- Co3 Ge1 Mn2 in Cmmm: DFT-r2SCAN net magnetic moment 9.38 μB/formula unit